DFT results

CoNiGa2 intermetallic (#225) by r2SCAN → energy above hull (E_hull) 33 meV atom⁻¹, E_coh 4.05 eV atom⁻¹, N(E_F) 0.23 per eV per atom, band-structure Sommerfeld coefficient γ_band 2.16 mJ/(mol K²), density 8.94 g/cm^3
NbSn3 intermetallic (#44) by r2SCAN → energy above hull (E_hull) 129 meV atom⁻¹, E_coh 4.01 eV atom⁻¹, N(E_F) 0.40 per eV per atom, band-structure Sommerfeld coefficient γ_band 3.76 mJ/(mol K²), density 7.96 g/cm^3, ΔE_f with SOC 0.044 eV atom⁻¹
Sc4Ir2PdGa intermetallic (#166) by r2SCAN → energy above hull (E_hull) 27 meV atom⁻¹, E_coh 5.61 eV atom⁻¹, N(E_F) 0.52 per eV per atom, band-structure Sommerfeld coefficient γ_band 9.84 mJ/(mol K²), density 8.84 g/cm^3, ΔE_f with SOC -0.935 eV atom⁻¹
LiPaPt2P2 (lithium protactinium platinum phosphide) (#164) by r2SCAN → energy above hull (E_hull) 29 meV atom⁻¹, E_coh 5.37 eV atom⁻¹, N(E_F) 0.33 per eV per atom, band-structure Sommerfeld coefficient γ_band 4.68 mJ/(mol K²), density 11.24 g/cm^3, ΔE_f with SOC -1.014 eV atom⁻¹
Eu3SiO6 (#36) by r2SCAN → energy above hull (E_hull) 0.0 meV atom⁻¹, E_coh 6.12 eV atom⁻¹, N(E_F) 0.99 per eV per atom, band-structure Sommerfeld coefficient γ_band 23.2 mJ/(mol K²), density 6.74 g/cm^3
Mg5Ag12Al2 intermetallic (#12) by r2SCAN → energy above hull (E_hull) 52 meV atom⁻¹, E_coh 2.74 eV atom⁻¹, N(E_F) 0.27 per eV per atom, band-structure Sommerfeld coefficient γ_band 12.0 mJ/(mol K²), density 7.17 g/cm^3
Sc2Pd4Au3 intermetallic (#12) by r2SCAN → energy above hull (E_hull) 44 meV atom⁻¹, E_coh 4.59 eV atom⁻¹, N(E_F) 0.46 per eV per atom, band-structure Sommerfeld coefficient γ_band 9.72 mJ/(mol K²), density 12.3 g/cm^3, ΔE_f with SOC -0.739 eV atom⁻¹
V10Fe intermetallic (#12) by r2SCAN → energy above hull (E_hull) 5 meV atom⁻¹, E_coh 4.70 eV atom⁻¹, N(E_F) 1.12 per eV per atom, band-structure Sommerfeld coefficient γ_band 29.1 mJ/(mol K²), density 6.55 g/cm^3
Y2CrAgC (yttrium chromium silver carbide) (#123) by r2SCAN → energy above hull (E_hull) 14 meV atom⁻¹, E_coh 4.75 eV atom⁻¹, N(E_F) 0.36 per eV per atom, band-structure Sommerfeld coefficient γ_band 4.20 mJ/(mol K²), density 5.92 g/cm^3
PtTlH4 (platinum thallium hydride) (#15) by r2SCAN → energy above hull (E_hull) 75 meV atom⁻¹, E_coh 2.84 eV atom⁻¹, N(E_F) 0.04 per eV per atom, band-structure Sommerfeld coefficient γ_band 0.60 mJ/(mol K²), density 7.92 g/cm^3, ΔE_f with SOC 0.039 eV atom⁻¹
Sc2TaRu3 intermetallic (#123) by r2SCAN → energy above hull (E_hull) 20 meV atom⁻¹, E_coh 6.48 eV atom⁻¹, N(E_F) 0.26 per eV per atom, band-structure Sommerfeld coefficient γ_band 3.66 mJ/(mol K²), density 9.86 g/cm^3, ΔE_f with SOC -0.668 eV atom⁻¹
Y2Ru3Ge5 (yttrium ruthenium germanide) (#72) by r2SCAN → energy above hull (E_hull) 0.0 meV atom⁻¹, E_coh 5.33 eV atom⁻¹, N(E_F) 0.15 per eV per atom, band-structure Sommerfeld coefficient γ_band 3.4 mJ/(mol K²), density 8.00 g/cm^3